Simulation summary

Q: What does CHGNet 0.3.0 (machine-learned potential) give for In₃GaP₄ [P4̄3m]?
A: The conventional cell volume is 195.6 Å³, the number of formula units Z is 1 and the volume per atom is 24.45 Å³.

Q: What does r2SCAN give for Ti4Ga3Ge5 [I-4m2]?
A: The conventional cell volume is 382.3 Å³ and the number of atoms in the cell is 24.

Q: What does r2SCAN+U give for Ca₆MnSc(BO₃)₆ [P1̄]?
A: The conventional cell volume (Z = 1) is 349.1 Å³.

Task: estimate the EAM (force field) result for Co₂PtAl [Pmmm].
Answer: conventional cell volume 52.66 Å³ and number of formula units Z 1

Q: What does r2SCAN give for Na₇CuF₉ [R3m]?
A: The conventional cell volume (hexagonal axes) is 633.9 Å³ and the number of formula units Z is 3.

Task: estimate the LDA result for ordered In₂.₅Ga₀.₅Te₂ [C2/m].
Answer: conventional cell volume (20 atoms) 562.6 Å³

Q: What does r2SCAN+rVV10 give for CuSeCl [C2/m]?
A: The conventional cell volume is 275.6 Å³, the number of formula units Z is 4 and the volume per atom is 22.97 Å³.

Q: What does SevenNet-0 (machine-learned potential) give for CoNi₂Si₂ [I4/mmm]?
A: The conventional cell volume (Z = 2) is 123.8 Å³.

Q: What does r2SCAN give for Al₂InGa₃N₃As₃ [P31m]?
A: The conventional cell volume is 203.7 Å³, the number of atoms in the cell is 12 and the volume per atom is 16.98 Å³.

Q: What does r2SCAN give for LiRh4AlGe2 [R-3m]?
A: The conventional cell volume (hexagonal axes, Z = 3) is 314.6 Å³.

Q: What does HISS give for Ti₃Ir₂ZnGa₂Al [Amm2]?
A: The conventional cell volume (18 atoms) is 266.8 Å³ and the volume per atom is 14.82 Å³.

Q: What does r2SCAN give for ordered ZnSe₀.₂₅S₀.₇₅ [P4̄3m]?
A: The conventional cell volume (8 atoms) is 162.7 Å³.

Task: estimate the SevenNet-0 (machine-learned potential) result for TiMoNi4Ag2 [P-4m2].
Answer: conventional cell volume 109.6 Å³ and number of atoms in the cell 8

Task: estimate the PBEsol result for Mn₄GaSn₃ [R3].
Answer: conventional cell volume (hexagonal axes) 377.0 Å³, number of formula units Z 3 and volume per atom 15.71 Å³

Q: What does LDA give for In₂GaAs₃ [I4̄m2]?
A: The conventional cell volume (Z = 2) is 306.3 Å³.

Task: estimate the WC result for ordered Hf₀.₅Zr₀.₅PdCuAl [P4̄m2].
Answer: conventional cell volume 123.6 Å³, number of atoms in the cell 8 and volume per atom 15.45 Å³

Task: estimate the MACE-MPA-0 (machine-learned potential) result for FePt₂Ni [C2/m].
Answer: conventional cell volume 110.1 Å³ and number of formula units Z 2

Q: What does PBE+D3(BJ) give for VPt3S8 [P2/m]?
A: The conventional cell volume (12 atoms) is 209.2 Å³ and the volume per atom is 17.44 Å³.

Q: What does r2SCAN+rVV10 give for Ca₂YW₂O₈(AsO₄) [I4₁/a]?
A: The conventional cell volume (72 atoms) is 887.0 Å³ and the volume per atom is 12.32 Å³.

Task: estimate the PBEsol result for Y2O3 [R-3c].
Answer: conventional cell volume (hexagonal axes, 30 atoms) 428.2 Å³

Task: estimate the r2SCAN result for Re₃Os₆Pd [Amm2].
Answer: conventional cell volume 284.4 Å³ and number of atoms in the cell 20

Q: What does MACE-MPA-0 (machine-learned potential) give for TiGeO₄ [F4̄3m]?
A: The conventional cell volume is 554.7 Å³ and the number of formula units Z is 4.

Q: What does HSE12s give for MgIrCuGa [F4̄3m]?
A: The conventional cell volume (Z = 4) is 226.3 Å³.

Task: estimate the HSE06 result for PuRhGa [P6̄2m] (remark: not the ground state).
Answer: conventional cell volume 176.3 Å³ and number of atoms in the cell 9